Computed values

[r2SCAN+U] Sr4FeIrO8 (space group Cmmm): cell volume V = 387.2 Å³, number of formula units Z = 2
[AM05] Ba4AsBr5 (space group Immm): cell volume V (Z = 2) = 801.3 Å³, volume per atom = 40.06 Å³
[PET-OMat-S (machine-learned potential)] NpPt (space group Cmcm): cell volume V = 180.5 Å³, number of formula units Z = 4
[DFT (PBEsol)] cubic scandium dodecaboride: cell volume V = 401.1 Å³, number of atoms in the cell = 52